| crystal | space group | case | lab value | method | remark | result |
|---|---|---|---|---|---|---|
| Bi1.5Cr0.5Te3 | R-3m | random alloy | - | r2SCAN+rVV10 | - | average magnitude of the local Cr spin moment (atomic spheres) 3.27 μ_B; average magnitude of the local Te spin moment (atomic spheres) 0.07 μ_B |
| trigonal BiSiTe$_{3}$ | #162 | - | - | r2SCAN + spin-orbit coupling | The undoped crystal's own electrons and holes change the coefficient by 10 μV/K or more up to 10¹⁹ per cm³ at 600 K and up to 10¹⁹ at 900 K, and the second set's often at heavier doping and lower temperature too. Those values, of which some even have their sign reversed, hang on the gap, and on giving electrons and holes the same relaxation time. r2SCAN usually makes a gap too narrow. HSE06 gives these bands a gap of 0.34 eV | intrinsic Seebeck coefficient at 300 K with DOS scattering -352 μV/K; intrinsic Seebeck coefficient at 600 K with DOS scattering -218 μV/K; intrinsic Seebeck coefficient at 900 K with DOS scattering -152 μV/K |
| monoclinic In$_{2}$ZnIr$_{2}$ | #15 | - | - | r2SCAN meta-GGA | - | CIELAB lightness L* 76; color coordinate a* 1; CIELAB b* 6; CIELAB chroma C* 7 |
| cubic Mg$_{23}$Sc$_{4}$(331) surface | #216 | - | - | r2SCAN meta-GGA | - | surface energy 0.82 J/m2 |
| cubic Zn$_{3}$AgK$_{4}$F$_{12}$ | #229 | - | - | r2SCAN meta-GGA | - | electron effective mass m* 9.40 m_0 |
| hexagonal GaZr$_{4}$GeC$_{2}$ | #187 | - | - | r2SCAN+SOC | - | near-Fermi-level density of states (DOS, window half-width ≈ 0.4 eV) 0.324 states/eV per atom |
| monoclinic TiGeTe$_{6}$ | #12 | neutral v$_\text{Ti}$, at the Ti-rich extreme | - | r2SCAN+rVV10 | - | E$_{form}$ 4.03 eV |
| trigonal AlFe$_{2}$Ba$_{3}$O$_{9}$ | #164 | - | - | r2SCAN+U | - | average volume per atom 12.3 A^3/atom |
| YAlO3 | R-3c | at 300 K | YAlO3 (orthorhombic, Pnma): thermal conductivity = 11 W/(m K) (single crystal, 300 K, undoped) | r2SCAN meta-GGA | - | lattice component of thermal conductivity (κ$_{l}$) 4.0 W/mK; lattice thermal conductivity κ$_{l}$ in the absence of isotopic disorder 4.0 W/mK; κ$_{lat}$ (grain size 100 nm) 3.8 W/mK; lattice component of thermal diffusivity 1.3 mm²/s; C$_{V}$ per unit volume 2.97 MJ/(m³ K); heat-capacity-weighted phonon–phonon linewidth in per cent of frequency 5.1 |
| trigonal Nb$_{3}$N$_{4}$ | #162 | - | - | r2SCAN meta-GGA | - | average volume per atom 11.6 A^3/atom |
| trigonal RbCs$_{2}$Br$_{3}$ | #164 | - | - | MACE-MPA-0 (machine-learned potential) | - | VRH shear modulus G 5.18 GPa; Young's modulus (Voigt–Reuss–Hill average) 13.46 GPa; elastic modulus C$_{11}$ 17.85 GPa; elastic modulus C$_{12}$ 7.01 GPa; elastic modulus C$_{13}$ 8.77 GPa; elastic modulus C$_{33}$ 15.58 GPa |
| cubic Al$_{2}$Np | #227 | Ta$_\text{Np}$, sublattice concentration 1/8 | - | DFT (PBEsol) | - | length of lattice vector a 7.585 Å; average bond length at the dopant site (16 nearest neighbors) 3.153 Å; lattice volume change on a per-atom basis -2.287 % |
| Re4Al11 | P-1 | neutral Al vacancy (site 4 of 6), 30-atom cell, Re-rich | - | r2SCAN+D3(BJ)+SOC | doubtful: it includes the strain energy of another functional's geometry | E$_{form}$ 2.27 eV |
| SrAl2Ga2S7 | P-1 | - | - | CAM-B3LYP | - | calculated band-gap energy 6.24 eV |
| tetragonal Al$_{2}$IrRu$_{3}$Ta$_{2}$ | #99 | - | - | DFT (PBEsol) | - | formation energy per atom -0.64 eV atom⁻¹ |
| monoclinic TlNa$_{5}$F$_{6}$ | #12 | - | - | r2SCAN + spin-orbit coupling | - | hole-band spin splitting 0.00 meV; linear spin-splitting coefficient for holes 0.00 eV Å; spin splitting Δ$_{CB}$ 0.00 meV; spin-splitting coefficient α for conduction electrons 0.00 eV Å |